1. B2CdO4 [P2_1/c]: a learned potential, harmonic, on a structure that the potential relaxed and DFT didn't edge ratio ν_high/ν_low of the lowest-lying vibrational band gap predicted by an ML potential (1 for a gapless spectrum) 1.08, EZP (ML potential) 108.5 meV per atom, MLIP vibrational entropy S_vib at 298 K 116.2 J/(mol K)
2. MoO6Te [R-3]: a learned potential, harmonic, on a structure that the potential relaxed and DFT didn't edge ratio ν_high/ν_low of the lowest-lying vibrational band gap predicted by an ML potential (1 for a gapless spectrum) 1.04, EZP (ML potential) 75.9 meV per atom, MLIP vibrational entropy S_vib at 298 K 134.4 J/(mol K)
3. In2Pb2Te3 [R-3m], element: In: PET-OMAD, harmonic (on a structure that the potential relaxed and DFT didn't) edge ratio ν_high/ν_low of the lowest-lying vibrational band gap predicted by an ML potential (1 for a gapless spectrum) 1, EZP (ML potential) 13.3 meV per atom, MLIP vibrational entropy S_vib at 298 K 377.3 J/(mol K), lattice specific heat Cv at 298 K (harmonic phonons, ML potential) 172.9 J/(mol K), indium phonon band centre from a machine-learned interatomic potential 75 cm-1, single-axis rms vibrational amplitude of indium at 298 K with a machine learning interatomic potential 0.147 Å
4. Cs2Se [Fm-3m]: a learned potential, harmonic, on a structure that the potential relaxed and DFT didn't edge ratio ν_high/ν_low of the lowest-lying vibrational band gap predicted by an ML potential (1 for a gapless spectrum) 1.22, EZP (ML potential) 12.5 meV per atom, MLIP vibrational entropy S_vib at 298 K 166.8 J/(mol K)
5. Zr5Os [C2/m]: a learned potential, harmonic, on a structure that the potential relaxed and DFT didn't edge ratio ν_high/ν_low of the lowest-lying vibrational band gap predicted by an ML potential (1 for a gapless spectrum) 1, EZP (ML potential) 25.3 meV per atom, MLIP vibrational entropy S_vib at 298 K 224.4 J/(mol K)
6. F8PdTi [C2]: PET-MAD, harmonic (on a structure that the potential relaxed and DFT didn't) edge ratio ν_high/ν_low of the lowest-lying vibrational band gap predicted by an ML potential (1 for a gapless spectrum) 1.02, EZP (ML potential) 59.4 meV per atom, MLIP vibrational entropy S_vib at 298 K 229 J/(mol K), lattice specific heat Cv at 298 K (harmonic phonons, ML potential) 199 J/(mol K)
7. Ca3La3Sb4 [P4/nmm]: PET-OMat, harmonic (on a structure that the potential relaxed and DFT didn't) edge ratio ν_high/ν_low of the lowest-lying vibrational band gap predicted by an ML potential (1 for a gapless spectrum) 1, EZP (ML potential) 20.3 meV per atom, MLIP vibrational entropy S_vib at 298 K 433 J/(mol K), lattice specific heat Cv at 298 K (harmonic phonons, ML potential) 243 J/(mol K)
8. CaMg4Ge3 [P4/mmm], element: Ca: a learned potential, harmonic, on a structure that the potential relaxed and DFT didn't edge ratio ν_high/ν_low of the lowest-lying vibrational band gap predicted by an ML potential (1 for a gapless spectrum) 1.09, EZP (ML potential) 33.5 meV per atom, MLIP vibrational entropy S_vib at 298 K 256.0 J/(mol K), calcium phonon band centre from a machine-learned interatomic potential 110 cm-1, single-axis rms vibrational amplitude of calcium at 298 K with a machine learning interatomic potential 0.136 Å